First-principles data

* B4NP2As in Cm, (010) surface, 6.1 Å film: DFT (LDA) calculated minimum vertical band gap 1.248 eV